Calculated properties

| Formula | Symmetry | Functional | Result |
|---|---|---|---|
| GaCu2Ti | Fm-3m | GGA-PBEsol | volume of the conventional unit cell (Z = 4) 209.6 Å³; volume per atom 13.10 Å³ |
| BiAl4Ni8Sb3 | Cm | optB88-vdW | cell volume 498.6 Å³; number of atoms in the cell 32; volume per atom 15.58 Å³ |
| B2 RuV | - | r²SCAN | unit cell volume 26.74 Å³; number of formula units Z 1; volume per atom 13.37 Å³ |
| Mg4SSeTe2 | Pm | GGA-PBEsol | cell volume (8 atoms) 227.9 Å³ |
| GaAl2In3N5Sb | Cm | r²SCAN | unit cell volume 385.8 Å³; number of atoms in the cell 24; volume per atom 16.07 Å³ |
| Ni3Mn4Sb4 | P-43m | r²SCAN | unit cell volume (Z = 1) 200.6 Å³ |
| AlAg2BSe4 | I-4 | r²SCAN | unit cell volume (16 atoms) 349.0 Å³ |
| HgO | P3221 | HSE06+D3 | volume of the conventional unit cell (Z = 3) 97.92 Å³ |
| pyrochlore Lu2Zr2O7 | Fd-3m | GGA-PBEsol | unit cell volume (Z = 8) 1108 Å³ |
| RuPdGe | F-43m | GGA-PBEsol | cell volume V (Z = 4) 187.3 Å³; volume per atom 15.61 Å³ |
| In2MgO4 | P4122 | r²SCAN | unit cell volume (Z = 4) 350.0 Å³; volume per atom 12.50 Å³ |
| Rh3Sb | P63/mmc | r²SCAN | unit-cell volume 121.2 Å³; number of formula units Z 2 |
| WNbFe | Imma | PET-OMat-S (machine-learned potential) | unit cell volume (Z = 4) 182.5 Å³ |
| PtN2 | Pa-3 | GGA-PBEsol | volume of the conventional unit cell (Z = 4) 110.6 Å³ |
| Co2MgB2 | Fddd | r²SCAN | unit cell volume (40 atoms) 429.6 Å³ |
| Ni2Dy5Sb | I4/mcm | r²SCAN | unit cell volume (32 atoms) 766.1 Å³; volume per atom 23.94 Å³ |
| Sn5Se5S | C2/m | PET-MAD-S 1.6 (machine-learned potential) | unit cell volume 596.6 Å³; number of formula units Z 2 |
| BiOF | R-3m | r2SCAN+D4 | volume of the conventional unit cell (hexagonal axes) 275.6 Å³; number of formula units Z 6 |
| WTiZnBa3O9 | P3m1 | r2SCANh | cell volume V 198.9 Å³; number of formula units Z 1 |
| Mn3SbTe2 | P63/mmc | r²SCAN | unit cell volume 285.4 Å³; number of formula units Z 2 |
| Al3In3Lu2 | Pmm2 | PET-OMAD-S (machine-learned potential) | conventional cell volume 165.8 Å³; number of formula units Z 1; volume per atom 20.72 Å³ |
| ZnTi2Mo | P4/mmm | r²SCAN | unit cell volume (4 atoms) 62.69 Å³ |
| SnPbIn2Na4 | Pmmm | r2SCAN+rVV10 | unit-cell volume 206.9 Å³; number of formula units Z 1 |
| LuPd3 | Pm-3m | revPBE | cell volume 69.88 Å³; number of formula units Z 1 |
| CuCr2V | P21/m | r²SCAN | cell volume V 507.6 Å³; number of atoms in the cell 40; volume per atom 12.69 Å³ |
| Ga4Al2AsSb5 | C2 | r²SCAN | unit-cell volume (24 atoms) 669.9 Å³ |
| zinc-blende TaC | - | GGA-PBEsol | unit cell volume 110.2 Å³; number of formula units Z 4 |
| HgCd3Se2Te2 | P3m1 | PET-MAD-S 1.6+D3(BJ) (machine-learned potential) | unit-cell volume 251.7 Å³; number of formula units Z 1; volume per atom 31.46 Å³ |
| Ga2SeS | R3m | PET-OMat-S+D3(BJ) (machine-learned potential) | unit cell volume (hexagonal axes) 276.0 Å³; number of formula units Z 3 |
| SnGe2Si | I-42d | HSE06 | unit-cell volume 394.7 Å³; number of atoms in the cell 16 |
| Cu3RuNi | Imm2 | PET-MAD-S 1.6 (machine-learned potential) | unit cell volume 117.4 Å³; number of formula units Z 2 |
| In4KRb3P4H4 | R3m | GGA-PBEsol | volume of the unit cell (hexagonal axes, 48 atoms) 1143 Å³ |